formula & symmetry & method & remark & result \\
\hline
Hf$_{3}$Ta$_{2}$Zr & P4/mmm & revTPSS & - & unit cell volume 121.5 Å³; number of formula units Z 1 \\
ZnMg$_{3}$SeTe$_{3}$ & Cm & DFT (PBEsol) & - & volume of the conventional unit cell (16 atoms) 482.1 Å³; volume per atom 30.13 Å³ \\
Sb$_{2}$TeSe$_{2}$ & R3m & r2SCAN+D4 & - & unit cell volume (hexagonal axes) 438.8 Å³; number of atoms in the cell 15; volume per atom 29.25 Å³ \\
Cu$_{6}$AgKO$_{4}$ & R$\bar{3}$m & MACE-MPA-0 (machine-learned potential) & doubtful: it relaxed to a cell whose proportions differ from the given one's by over 8% & cell volume V (hexagonal axes) 575.8 Å³; number of formula units Z 3; volume per atom 15.99 Å³ \\
TbFeIn2Al2 & Cmcm, No. 63 & DFT (PBE) & - & unit cell volume 477.8 Å³; number of formula units Z 4 \\
NiMn(CO3)2 & R-3 & r2SCAN+U & - & unit cell volume (hexagonal axes) 289.8 Å³; number of atoms in the cell 30 \\
white tin (Sn) & - & LAK & - & unit cell volume (4 atoms) 120.1 Å³ \\
ZnMn2Cl6 & Pnnm & r2SCAN+U+rVV10 & - & conventional cell volume 386.8 Å³; number of atoms in the cell 18; volume per atom 21.49 Å³ \\
CaP & C2/m & PET-OMat-S (machine-learned potential) & - & volume of the unit cell 182.0 Å³; number of formula units Z 4; volume per atom 22.74 Å³ \\
SrPd2Pt3 & P6/mmm & r2SCAN meta-GGA & - & unit cell volume (6 atoms) 111.1 Å³ \\
AuAgRb$_{2}$S$_{2}$ & P$\bar{6}$m2 & HSE06 hybrid DFT & - & conventional cell volume 162.8 Å³; number of atoms in the cell 6; volume per atom 27.14 Å³ \\
CuAlBaS$_{3}$ & Cmcm & PET-OMAD-S (machine-learned potential) & - & volume of the unit cell (Z = 4) 467.8 Å³ \\